DFT results

When NbAl (space group P4/mmm) is calculated with r²SCAN, the reflectance trough wavelength is 440 nm and the reflectance at the dip is 45 %.
We ran r2SCAN+rVV10 on the (101) anti-Ruddlesden-Popper Ca4Sb2O surface (CaO-terminated, with Ca beneath, from the bulk band edges) and found that its surface electron affinity (EA) is 1.3 eV.
When BaSr3Pd (space group Pmn21) is calculated with r2SCAN+rVV10, the net magnetic moment μ is 0.1 μ_B/atom.
When La2NiRhZn4 (space group Amm2) is calculated with r²SCAN, the shear elastic modulus is 27.1 GPa, the Young's modulus E is 73.1 GPa, the Poisson's ratio is 0.35, the density ρ is 7.65 g/cm^3, the bulk modulus is 78.1 GPa and the A^U is 3.6.
We ran r²SCAN on Ca2Ni2Ga (space group Immm) and found that its imaginary dielectric function ε2 (interband only) at 0.5 eV is 89, its imaginary dielectric function ε2 (interband only) at 0.75 eV is 36, its imaginary dielectric function ε2 (interband only) at 1 eV is 22, its imaginary dielectric function ε2 (interband only) at 1.25 eV is 16, its imaginary dielectric function ε2 (interband only) at 1.5 eV is 12 and its imaginary dielectric function ε2 (interband only) at 2 eV is 14.
We ran r2SCAN+rVV10 on Rb6ICl5 (space group C2/m) and found that its nearest-neighbour Rb–Cl distance is 3.18 Å and its nearest-neighbour Rb–I distance is 3.51 Å.
When CuScAs2O7 (space group C2) is calculated with HSE, the optical permittivity ε_opt is 3.50, the refractive index (RI) is 1.87, the optical birefringence is 0.101, the sub-bandgap reflectance is 0.092 and the high-frequency polarizability α∞ is 15.1 Å³ per formula unit.
When the (103) La6Sn3O2 surface (space group I4/mmm) (Sn-terminated, with 2 La beneath) is calculated with r²SCAN, the vacuum work function is 3.1 eV.
When Pt2CoAl3 (space group P4/mmm) is calculated with PET-OMat-S (machine-learned potential), the frequency of the lowest Γ-point optical mode (negative values denote imaginary frequencies) is 49.66 1/cm.
We ran r²SCAN on Rh2GeAs (space group Pmn21) and found that its unscreened Drude plasma frequency ħω_p is 3.58 eV, its lowest unscreened intraband plasma energy over electric-field directions is 2.43 eV, its lowest plasmon frequency is 20.06 eV, its solar absorptance at zero transmittance is 50 %, its visible light transmission (VLT) through a 10 nm film is 21 % and its width of the photon-energy range with hyperbolic dispersion is 0.13 eV.
When a V3Sb contact on silicon (110) is calculated with r²SCAN, the interface energy E_int is 0.43 J/m².
When a neutral indium vacancy in garnet-type Ca3In2Si3O12 (In-rich chemical potentials) is calculated with r²SCAN, the formation energy is 10.2 eV.
We ran r²SCAN on Ni6AlB2 (space group Immm) and found that its dNN(B–B) is 1.81 Å, its nearest-neighbour Ni–B distance is 2.01 Å and its nearest-neighbour Ni–Al distance is 2.32 Å.
When a film of tetragonal V3S (110) on tetragonal silver indium sulfide (110) is calculated with r2SCAN+rVV10 (remark: this method failed a lab check: work of separation), the interface separation energy is 1.73 J/m².
We ran r²SCAN on Sr2ScRhO6 (space group Fm-3m) and found that its ωp is 2.07 eV, its Fermi-surface rms average of vF is 2.63 ×10⁵ m/s, its ρ·λ is 32.5 ×10⁻¹⁶ Ω m² and its transport spin polarisation is -100 %.
We ran LDA on CrCuTe4 (space group P2/m) ((100) in-plane biaxial strain of +1.5%) and found that its density of electronic states g(E) within roughly 0.2 eV on either side of the Fermi level is 0.419 states/eV per atom, its spin polarization near the Fermi level is -29.40 % and its maximum atom-resolved spin moment is 2.805 Bohr magnetons.
We ran r2SCAN shifted to the HSE06 gap on Mg2Pt3O8 (space group C2/m) and found that its static refractive index n(0) is 2.31, its optical permittivity ε_opt is 5.32, its real refractive index (589 nm) is 2.41, its static electronic birefringence is 0.251, its birefringence at 589 nm is 0.285 and its νd is 16.
We ran r2SCAN with HSE06 band edges on an oxygen vacancy in monazite-type SrSeO4 (Wyckoff position 4e at (0.41, 0.22, 0.12)) (remark: further charges may be stable) and found that its trap level Et − Ev (1+/2+) is 1.51 eV, its trap depth Ec − Et (1+/2+) is 4.45 eV, its trap level Et − Ev (0/1+) is 1.57 eV and its trap depth Ec − Et (0/1+) is 4.40 eV.
When Al2Se3S2 (space group Cm) (using the Ga2Se3S2 cell parameters) is calculated with mTASK, the me* is 0.82 m_0.
We ran r2SCAN+U on Li2CoW2O8 (space group P-1) (at 300 K) and found that its ω at 50% κph accumulation is 64 1/cm and its ω at 90% κph accumulation is 264 1/cm.
When VNi2Ga (space group Fm-3m) is calculated with HSE, the density of electronic states g(E) within roughly 0.2 eV on either side of the Fermi level is 0.450 states/eV per atom and the mean Fermi velocity ⟨vF⟩ is 4.444 10⁵ m/s.
We ran r2SCAN+U on CaNiO3 (space group I4/mcm) and found that its theoretical band gap of the insulating spin channel is 1.94 eV.
When La3Pd2Ga3 (space group P-62m) is calculated with r²SCAN, the La 5d partial density of states at the Fermi level per eV per La atom is 0.82, the La 4f partial density of states at the Fermi level per eV per La atom is 0.13, the Pd 4d partial density of states at the Fermi level per eV per Pd atom is 0.18, the Ga 4s partial density of states at the Fermi level per eV per Ga atom is 0.047 and the Ga 4p partial density of states at the Fermi level per eV per Ga atom is 0.68.
We ran r2SCAN+rVV10 on Pm-3m CsBr(110) on P63/mmc WSe2(0001) and found that its interface separation energy is 0.251 J/m², its d_min (film–substrate) is 3.66 Å and its interfacial dipole energy is -0.197 eV.
We ran OFR2 on Lu3Ru2Pt (space group P4/mmm) and found that its theoretical band gap is 0.0 eV.
When LiMnNp2O8 (space group Cmmm) is calculated with r2SCAN+U, the formation energy per atom is -2.6 eV atom⁻¹.
We ran HSE on K4CeDy3S8 (space group R-3m) (remark: 4f levels left out) and found that its theoretical band gap is 2.8 eV.
When BaRh3In2 (space group P6/mmm) is calculated with r²SCAN, the number of electrons in occupied 5p states per Ba atom is 5.9, the centre of gravity of the occupied Ba 5p states with respect to the Fermi energy is -13.23 eV, the number of electrons in occupied 4d states per Rh atom is 8.5, the centre of gravity of the occupied Rh 4d states with respect to the Fermi energy is -1.72 eV, the number of electrons in occupied 5s states per In atom is 1.2 and the centre of gravity of the occupied In 5s states with respect to the Fermi energy is -5.92 eV.
We ran r²SCAN on MnRhZn2 (space group Fm-3m) and found that its Mn 3d partial density of states at the Fermi level per eV per Mn atom is 0.31, its Rh 4d partial density of states at the Fermi level per eV per Rh atom is 0.33 and its Zn 3d partial density of states at the Fermi level per eV per Zn atom is 0.007.
We ran r2SCAN+rVV10 on C15H16N2O4 (space group P-1) and found that its energy separation ΔE to the next valence band is 0.06 eV.
When Y3ZnAl3 (space group C2/m) is calculated with r²SCAN, the net magnetic moment μ is 0.1 μ_B/atom.
When La3Mg2Zn (space group P4/mmm) is calculated with r²SCAN, the imaginary dielectric function ε2 (interband only) at 3 eV is 8.7 and the imaginary dielectric function ε2 (interband only) at 5 eV is 5.1.